crystal, symmetry, method, result
orthorhombic ordered Ta0.25Nb0.75W, #47, DFT (r2SCAN), elastic modulus c11 380 GPa; elastic modulus c12 177 GPa; elastic modulus c13 177 GPa; elastic modulus c22 342 GPa; elastic modulus c23 218 GPa; elastic modulus c33 343 GPa
monoclinic Ta8Nb2Au, #12, DFT (r2SCAN), elastic modulus c11 270 GPa; elastic modulus c12 166 GPa; elastic modulus c13 162 GPa; elastic modulus c22 276 GPa; elastic modulus c23 161 GPa; elastic modulus c33 268 GPa
Ba3GaSb3, Pnma, r2SCAN+rVV10, elastic modulus c11 73.8 GPa; elastic modulus c12 13.5 GPa; elastic modulus c13 17.6 GPa; elastic modulus c22 68.6 GPa; elastic modulus c23 17.6 GPa; elastic modulus c33 69.2 GPa
rhombohedral CaNiF6, #148, r2SCAN+U, elastic modulus c15 16.4 GPa
triclinic PtSi3P2, #1, DFT (r2SCAN), elastic modulus c44 92.3 GPa; elastic modulus c55 124 GPa; elastic modulus c66 112 GPa; elastic modulus c14 11.8 GPa; elastic modulus c15 2.4 GPa; elastic modulus c16 -12.0 GPa
tetragonal Mg4PdZn3, #123, DFT (r2SCAN), elastic modulus c11 79.4 GPa; elastic modulus c12 60.0 GPa; elastic modulus c13 60.6 GPa; elastic modulus c33 71.6 GPa; elastic modulus c44 61.9 GPa; elastic modulus c66 58.1 GPa
orthorhombic Cu3NbSe2S2, #35, DFT (r2SCAN), elastic modulus c44 20.3 GPa; elastic modulus c55 20.0 GPa; elastic modulus c66 37.6 GPa
Li2Sr6Cr2ON8, P-1, DFT (r2SCAN), elastic modulus c24 3.3 GPa; elastic modulus c25 -1.2 GPa; elastic modulus c26 -2.8 GPa; elastic modulus c34 2.4 GPa; elastic modulus c35 -4.6 GPa; elastic modulus c36 2.4 GPa
orthorhombic SrCa2Zn4, #71, DFT (r2SCAN), elastic modulus c11 37.5 GPa; elastic modulus c12 32.6 GPa; elastic modulus c13 25.3 GPa; elastic modulus c22 52.4 GPa; elastic modulus c23 39.1 GPa; elastic modulus c33 50.0 GPa
SrPt2Zn3, P6/mmm, DFT (r2SCAN), elastic modulus c11 140 GPa; elastic modulus c12 61.1 GPa; elastic modulus c13 91.3 GPa; elastic modulus c33 216 GPa; elastic modulus c44 44.2 GPa
triclinic (NO)(IF5)(NO3), #2, r2SCAN+rVV10, elastic modulus c44 12.9 GPa; elastic modulus c55 8.6 GPa; elastic modulus c66 6.5 GPa; elastic modulus c14 1.7 GPa; elastic modulus c15 -0.7 GPa; elastic modulus c16 0.6 GPa
orthorhombic CaY3In2, #51, DFT (r2SCAN), elastic modulus c44 27.0 GPa; elastic modulus c55 37.1 GPa; elastic modulus c66 37.3 GPa
C14H34N4O4, P-1, r2SCAN+rVV10, elastic modulus c11 46.1 GPa; elastic modulus c12 18.5 GPa; elastic modulus c13 10.2 GPa; elastic modulus c22 40.4 GPa; elastic modulus c23 16.9 GPa; elastic modulus c33 20.6 GPa
triclinic K2SnSe3, #2, r2SCAN+rVV10, elastic modulus c24 7.7 GPa; elastic modulus c25 -0.9 GPa; elastic modulus c26 -0.6 GPa; elastic modulus c34 -0.9 GPa; elastic modulus c35 1.1 GPa; elastic modulus c36 0.3 GPa
YSc2MgAu4, R-3m, DFT (r2SCAN), elastic modulus c11 167 GPa; elastic modulus c12 70.8 GPa; elastic modulus c13 70.8 GPa; elastic modulus c33 114 GPa; elastic modulus c44 32.6 GPa; elastic modulus c14 -8.4 GPa
monoclinic Hf6C5N, #12, DFT (r2SCAN), elastic modulus c46 6.0 GPa